DFT results

AlAsS3 (space group C2/m) by r²SCAN + SOC (remark: The undoped crystal's own electrons and holes change the coefficient by 10 μV/K or more up to 10¹⁸ per cm³ at 900 K, and the second set's often at heavier doping and lower temperature too. Those values hang on the gap, and on giving electrons and holes the same relaxation time. r2SCAN usually makes a gap too narrow. HSE06 gives these bands a gap of 1.98 eV) => undoped conductivity over relaxation time (best conducting, 900 K) 0.011 ×10¹⁸ per Ω m s, undoped conductivity over relaxation time (second, 900 K) 0.00095 ×10¹⁸ per Ω m s, undoped conductivity over relaxation time (third, 900 K) 0.00037 ×10¹⁸ per Ω m s
yttrium scandium sulfide (YSc<sub>3</sub>S<sub>6</sub>) (space group P2<sub>1</sub>/m, monoclinic) by r²SCAN + SOC (remark: The undoped crystal's own electrons and holes change the coefficient by 10 μV/K or more up to 10¹⁸ per cm³ at 900 K, and the second set's often at heavier doping and lower temperature too. Those values hang on the gap, and on giving electrons and holes the same relaxation time. r2SCAN usually makes a gap too narrow. HSE06 gives these bands a gap of 1.55 eV) => undoped conductivity over relaxation time (600 K) 0.00023 ×10¹⁸ per Ω m s, undoped conductivity over relaxation time (900 K) 0.011 ×10¹⁸ per Ω m s